DFT results

PbSe₂ (lead diselenide) (No. 205), -1.2% (111) biaxial strain by SevenNet-0 (machine-learned potential) -> mean atomic volume 32.2 Å3/atom
Cu₂HgGe₀.₆Sn₀.₄S₄ (No. 121), configurationally random alloy by r2SCAN -> mean atomic volume 20.5 Å3/atom
NiCu₂ (No. 139) by r2SCAN -> mean atomic volume 11.0 Å3/atom
TeSO4 (Cc) by r2SCAN -> mean atomic volume 15.1 Å3/atom
La8SiSb5 (I-4) by r²SCAN+rVV10 -> mean atomic volume 31.7 Å3/atom
TaRhNi₂ (No. 139) by r2SCAN -> mean atomic volume 12.9 Å3/atom
CaLiScIn (No. 216) by SOGGA -> mean atomic volume 23.9 Å3/atom